According to r²SCAN, rhombohedral Rh3Ti4 (space group R-3, no. 148) has a net moment per formula unit of 0.00 μB.

According to r²SCAN+rVV10, tetragonal Br2S (space group I-42d, no. 122) has a total spin moment of 0.00 μB per formula unit.

At the BLYP level, Sr2FeReO6 (space group I4/m) (remark: doubtful) shows a total magnetic moment per formula unit of 3.03 μB.

At the r²SCAN+rVV10 level, SrAuIn (space group Pnma) shows a total magnetic moment of 0.00 μB per formula unit.

At the r²SCAN+rVV10 level, layered LiO2Rh (space group R-3m, no. 166) shows a magnetic moment of 0.00 μB/formula unit.

At the r²SCAN+rVV10 level, K3Np3HfS8 (space group R-3m) shows a total magnetic moment of 12.0 μB per formula unit.

According to r²SCAN+rVV10, triclinic HNbO6W (space group P1, no. 1) has a total magnetic moment of 0.00 μB/formula unit.

At the WC level, Fe13Sn3 (space group Pm-3m) shows a magnetic moment of 29.18 μB/formula unit.

According to r²SCAN+rVV10, tetragonal F8SeTi (space group P41, no. 76) has a total magnetic moment of 0.00 μB/formula unit.

According to HSE, monoclinic Co2Fe5Ni5 (space group C2/m, no. 12) (remark: another spin order may be lower) has a total magnetic moment of 22.70 μB/formula unit.

According to r²SCAN, monoclinic K2S3Si (space group C2/m, no. 12) has a total magnetic moment of 0.00 μB/formula unit.

According to r²SCAN, tetragonal P2Ru2Tb (space group I4/mmm, no. 139) (remark: other calculations of this phase find no net moment) has a magnetic moment per formula unit of 6.08 μB.